First-principles data

Task: estimate the vdW-DF3-opt1 result for tetragonal Be1 Cd3 S4 [#121] (in the unit cell of BeCd₃Se₄).
Answer: calculated E_g^dir 1.143 eV

Task: estimate the PBEsol+D3(BJ) result for BaCaSe2 [P4/mmm].
Answer: volume per atom 30.0 Å^3/atom

Q: What does r²SCAN give for gamma′-TaCo₃?
A: The G-modulus is 91 GPa and the Young's modulus is 243 GPa.

Q: What does r2SCAN+U give for the (011̄2) facet of trigonal barium manganese niobate (Ba₃MnNb₂O₉) [#164] (terminated by a half-occupied layer of O, with BaNbO beneath)?
A: The calculated band gap energy at the crystal face is 2.03 eV.